According to r²SCAN, Ni7Si in Fm-3m has a root-mean-square displacement of Ni along one axis at 0 K of 0.039 Å and a root-mean-square displacement of Si along one axis at 0 K of 0.049 Å.
According to r²SCAN, Mg5PdAu2In2 in P4/mbm, No. 127 has a shortest Mg–Au distance of 2.71 Å, a shortest Mg–Pd distance of 2.72 Å and a shortest Au–In distance of 2.91 Å.
According to r²SCAN, Fe5CoGa2 in Pbam, No. 55 has a net magnetization of 1.78 μB/atom.
According to r2SCAN+rVV10, Pm-3m Sc3InN(100) on Pnma Cr3C2(001) has a work of separation of 3.12 J m⁻², a closest atomic contact across the interface of 2.15 Å and a contact potential difference Φ(Sc3InN) − Φ(Cr3C2) of -1.45 eV.
According to r2SCAN+U+rVV10, Cs2WOCl5 in I4mm has an effective mass of electrons of 6.40 m₀.
According to r2SCAN+rVV10 with HSE06 band edges, Li on Cd's site in CdZnTe2 in I-42d (in the growth that favours it most) has a formation energy for E_F in the middle of the band gap of -0.02 eV.
At the r²SCAN level, Y10Ge3As3 in P-62m, No. 189 shows a ħω_p of 2.06 eV, a Fermi velocity v_F (rms) of 2.71 ×10⁵ m/s, a resistivity–mean free path product (ρλ) of 33.5 ×10⁻¹⁶ Ω m², a minimum plasma frequency of 1.93 eV, a maximum plasma frequency of 2.28 eV and a ρλ along the most favorable axis of 29.3 ×10⁻¹⁶ Ω m².
According to r²SCAN, a-Fe$_{69}$W$_5$Si$_{15}$B$_{11}$ (at.%) (remark: a learned potential made the glass) has a harmonic heat capacity at 100 K of 0.215 J/g·K, a harmonic heat capacity at 150 K of 0.302 J/g·K, a harmonic heat capacity at 200 K of 0.355 J/g·K, a harmonic heat capacity at 250 K of 0.386 J/g·K, a harmonic heat capacity at 300 K of 0.407 J/g·K and a harmonic heat capacity at 400 K of 0.430 J/g·K.
At the r2SCAN with HSE06 band edges level, a S dopant on a P site in HgPbP14 in Pnma, No. 62 (8d site (0.14, 0.05, 0.14)) (remark: further charges may be stable) shows a spectral width of the emission at T = 300 K (h⁺ capture, initial q = -1) of 0.37 eV.
At the r²SCAN level, TiNbPt14 in P4/mmm shows a ħω_p of 4.52 eV, a Fermi velocity v_F (rms) of 3.50 ×10⁵ m/s, a resistivity–mean free path product (ρλ) of 10.2 ×10⁻¹⁶ Ω m², a minimum plasma frequency of 3.66 eV, a maximum plasma frequency of 4.89 eV and a ρλ along the most favorable axis of 9.22 ×10⁻¹⁶ Ω m².
At the r2SCAN and r2SCAN+rVV10 level, rubidium tetrathiophosphate in Pnma, No. 62 shows a highest LO frequency of the IR-active modes of 571 cm-1.
According to r²SCAN, AuGe2SiP4 in Fmm2, No. 42 has a ħω_p of 3.44 eV, a Fermi velocity v_F (rms) of 7.19 ×10⁵ m/s, a resistivity–mean free path product (ρλ) of 32.1 ×10⁻¹⁶ Ω m², a minimum plasma frequency of 1.45 eV, a maximum plasma frequency of 5.51 eV and a ρλ along the most favorable axis of 13.3 ×10⁻¹⁶ Ω m².
At the GFN1-xTB (tight binding) level, epsilon-dititanium nitride in P42/mnm, No. 136 (uniaxially strained by +0.75% along [110]) shows a minimum optical phonon frequency ω_min at the Γ point (imaginary modes negative) of -139.7 cm-1.
According to r2SCAN+rVV10 shifted to the HSE06 gap, RbAuBrCl2 in C2/m, No. 12 has a n_∞ of 2.58, a high-frequency dielectric constant of 6.65, a long-wavelength Δn of 1.006, a double refraction for 589 nm light of 0.331, an optical absorption edge at 1 μm⁻¹ (direct transitions only) of 1.23 eV and a calculated blueshift of the absorption onset from the bandgap of 0.09 eV.
According to LDA, the (10-11) surface of D019 WIr3 in P63/mmc (6.4 Å film) (remark: doubtful) has a near-Fermi-level density of states (DOS, window half-width ≈ 0.2 eV) of 0.927 states/eV per atom.
At the r2SCAN with HSE06 band edges level, a Si dopant on an Al site in Al3O3N in R-3m, No. 166 (9d site (0.5, 0, 0.5)) (remark: further charges may be stable) shows a (+/-) charge transition level above the VBM of 5.63 eV and a (+/-) charge transition level below the CBM of 0.23 eV.
At the PET-OMat-S (machine-learned potential) level, LaMoN2 in P4/mmm, No. 123 shows a minimum optical phonon frequency ω_min at the Γ point (imaginary modes negative) of 153.2 cm-1.
According to r²SCAN, SrGeF in R-3m (+6.75% shear strain between [1-100] and [11-20]) has an effective mass of electrons of 0.09 m₀.
According to r2SCAN with spin–orbit coupling, SrAg2SnSe4 in I222, No. 23 (remark: The undoped crystal's own electrons and holes change the coefficient by 10 μV/K or more up to 10¹⁸ per cm³ at 300 K, up to 10¹⁹ at 600 K and up to 10¹⁹ at 900 K, and the second set's often at heavier doping and lower temperature too. Those values hang on the gap, and on giving electrons and holes the same relaxation time. r2SCAN usually makes a gap too narrow. HSE06 gives these bands a gap of 0.62 eV) has an intrinsic a-axis conductivity per unit relaxation time (σ_a/τ) at T = 300 K of 0.026 ×10¹⁸ per Ω m s, an intrinsic a-axis conductivity per unit relaxation time (σ_a/τ) at T = 600 K of 0.47 ×10¹⁸ per Ω m s, an intrinsic a-axis conductivity per unit relaxation time (σ_a/τ) at T = 900 K of 1.6 ×10¹⁸ per Ω m s, a ratio of b-axis electrical conductivity to relaxation time at 300 K without doping of 0.021 ×10¹⁸ per Ω m s, a ratio of b-axis electrical conductivity to relaxation time at 600 K without doping of 0.37 ×10¹⁸ per Ω m s and a ratio of b-axis electrical conductivity to relaxation time at 900 K without doping of 1.3 ×10¹⁸ per Ω m s.
At the GGA-PBEsol level, Mg2Zn4Se3Te3 in P3m1, No. 156 shows a minimum optical phonon frequency ω_min at the Γ point (imaginary modes negative) of 21.50 cm-1.
At the r²SCAN level, TiMnAu4 in P4/mmm, No. 123 shows a magnetisation μ_0M of 0.38 T and a spin polarisation at the Fermi level of -2 %.
According to r²SCAN, V2Cr3Si in P2/m has a calculated E_g of 0.00 eV.
At the r2SCAN+rVV10 level, ordered SnSe0.5S0.5 in P-1, No. 2 ((2+2) SL) shows an effective mass of electrons of 0.20 m₀.
According to r2SCAN+rVV10, the AgCuIn2Te2Se2(11-1) surface in C2, No. 5 (remark: perhaps lowered by a distortion) has a surface energy γ of 0.43 J m⁻².
According to r2SCAN+rVV10, C5H6CdCl3N3O2 in C2/c, No. 15 has an average Bader volume of Cd of 16.1 Å3, an average Bader volume of C of 9.3 Å3, an average Bader volume of O of 17.8 Å3, an average Bader volume of N of 12.6 Å3, an average Bader volume of H of 4.2 Å3 and an average Bader volume of Cl of 31.3 Å3.
At the r2SCAN shifted to the HSE06 gap level, Na5TbW4O16 in I41/a shows an ordinary index n_o at 589 nm (E ⊥ c) of 1.86 and a refractive index for 589 nm light polarised parallel to the c-axis of 1.87.
At the r²SCAN level, Sc2Pt2Ga3Si in Cm, No. 8 shows an average imaginary part of the interband relative permittivity (800–2500 nm) of 26.
According to rVV10, 2H-WSe2 in P63/mmc (+1.5% biaxial strain in the (0001) plane) has a calculated E_g of 0.89 eV. Experimentally, unstrained WSe2 (layer-type, P63/mmc) has a band gap of 1.2 eV.
According to r²SCAN, Ba2Mg3Al in R-3m, No. 166 has a maximum ρλ over the transport axes of 21.9 ×10⁻¹⁶ Ω m².
According to r2SCAN+rVV10, InTa2Se4 in P63/mmc, No. 194 has a net magnetization of 0.00 μB/atom.
At the r²SCAN level, CrS2 in Fd-3m shows a magnetisation μ_0M of 0.45 T and a spin polarisation at the Fermi level of 78 %.
At the PBEsol+DMFT level, Rh3PtCu3 in R3m, No. 160 (at the lattice parameters of Co3PtCu3) shows a largest lasting magnetic moment of any d shell in the paramagnetic regime of 0.176 μ_B, a largest instantaneous d-shell moment m_inst of 1.256 μ_B and a quasiparticle mass enhancement of 1.168.